Computed values

Au$_{5}$La$_{4}$Zn$_{3}$ [Pm, monoclinic] by r2SCAN -> states at the Fermi level per eV per atom of its element (La 5d) 1.04, states at the Fermi level per eV per atom of its element (La 4f) 0.15, states at the Fermi level per eV per atom of its element (Au 5d) 0.052, states at the Fermi level per eV per atom of its element (Zn 3d) 0.006
C$_{4}$GaTi$_{6}$ [Cmcm, orthorhombic] by r2SCAN -> states at the Fermi level per eV per atom of its element (Ti 3d) 0.64, states at the Fermi level per eV per atom of its element (Ga 4s) 0.009, states at the Fermi level per eV per atom of its element (Ga 4p) 0.17, states at the Fermi level per eV per atom of its element (C 2p) 0.078
AgCa$_{3}$Sn [Cmcm, orthorhombic] by r2SCAN -> states at the Fermi level per eV per atom of its element (Ca 3d) 0.32, states at the Fermi level per eV per atom of its element (Ag 4d) 0.022, states at the Fermi level per eV per atom of its element (Sn 5s) 0.014, states at the Fermi level per eV per atom of its element (Sn 5p) 0.32
AlPtTi [P6$_{3}$/mmc, hexagonal] by r2SCAN -> states at the Fermi level per eV per atom of its element (Ti 3d) 0.66, states at the Fermi level per eV per atom of its element (Pt 5d) 0.16, states at the Fermi level per eV per atom of its element (Al 3p) 0.14
AuZn$_{2}$ [Cmcm, orthorhombic] by r2SCAN -> states at the Fermi level per eV per atom of its element (Au 5d) 0.051, states at the Fermi level per eV per atom of its element (Zn 3d) 0.005
Ga$_{3}$V$_{13}$ [Amm2, orthorhombic] by r2SCAN -> states at the Fermi level per eV per atom of its element (V 3d) 0.85, states at the Fermi level per eV per atom of its element (Ga 4s) 0.014, states at the Fermi level per eV per atom of its element (Ga 4p) 0.13
Ag$_{7}$BaZn$_{5}$ [Imm2, orthorhombic] by r2SCAN -> states at the Fermi level per eV per atom of its element (Ba 5d) 0.96, states at the Fermi level per eV per atom of its element (Ag 4d) 0.044, states at the Fermi level per eV per atom of its element (Zn 3d) 0.007
GePSr [P4/nmm, tetragonal] by r2SCAN+rVV10 -> states at the Fermi level per eV per atom of its element (Sr 4d) 0.14, states at the Fermi level per eV per atom of its element (Ge 4s) 0.049, states at the Fermi level per eV per atom of its element (Ge 4p) 0.38, states at the Fermi level per eV per atom of its element (P 3p) 0.31
Co$_{4}$Ge$_{6}$Ti [I-42m, tetragonal] by r2SCAN -> states at the Fermi level per eV per atom of its element (Ti 3d) 1.23, states at the Fermi level per eV per atom of its element (Co 3d) 0.67, states at the Fermi level per eV per atom of its element (Ge 4s) 0.028, states at the Fermi level per eV per atom of its element (Ge 4p) 0.18
vanadium arsenide (VAs) [Cmcm, orthorhombic] by r2SCAN -> states at the Fermi level per eV per atom of its element (V 3d) 0.96, states at the Fermi level per eV per atom of its element (As 4s) 0.011, states at the Fermi level per eV per atom of its element (As 4p) 0.077
NiTi2S4 [Fd-3m] by r2SCAN -> states at the Fermi level per eV per atom of its element (Ni 3d) 0.52, states at the Fermi level per eV per atom of its element (Ti 3d) 0.43, states at the Fermi level per eV per atom of its element (S 3p) 0.071
BaBi$_{2}$In [P4/mmm, tetragonal] by r2SCAN+rVV10 -> states at the Fermi level per eV per atom of its element (Ba 5d) 0.26, states at the Fermi level per eV per atom of its element (In 5s) 0.094, states at the Fermi level per eV per atom of its element (In 5p) 0.22, states at the Fermi level per eV per atom of its element (Bi 6s) 0.027, states at the Fermi level per eV per atom of its element (Bi 6p) 0.48
RhGa12Al6 [P-1] by r2SCAN -> states at the Fermi level per eV per atom of its element (Rh 4d) 0.27, states at the Fermi level per eV per atom of its element (Ga 4s) 0.083, states at the Fermi level per eV per atom of its element (Ga 4p) 0.25, states at the Fermi level per eV per atom of its element (Al 3p) 0.18
HfRuIrGa [F-43m] by r2SCAN -> states at the Fermi level per eV per atom of its element (Hf 5d) 0.017, states at the Fermi level per eV per atom of its element (Ru 4d) 0.096, states at the Fermi level per eV per atom of its element (Ir 5d) 0.065, states at the Fermi level per eV per atom of its element (Ga 4s) 0.00, states at the Fermi level per eV per atom of its element (Ga 4p) 0.008
samarium iron nitride (Sm$_{2}$Fe$_{17}$N$_{3}$) [R-3m, rhombohedral] by r2SCAN -> states at the Fermi level per eV per atom of its element (Sm 5d) 0.28, states at the Fermi level per eV per atom of its element (Fe 3d) 0.32, states at the Fermi level per eV per atom of its element (N 2p) 0.25
Sc2Co3Rh [P63/mmc] by r2SCAN -> states at the Fermi level per eV per atom of its element (Sc 3d) 0.31, states at the Fermi level per eV per atom of its element (Co 3d) 0.49, states at the Fermi level per eV per atom of its element (Rh 4d) 0.36